Computed values

- Gd2GeO5 (Pnma), (001) surface, ending in O over Gd: r2SCAN empty surface states below conduction bottom 2.27 eV, tensile surface stress averaged over directions 2.6 N/m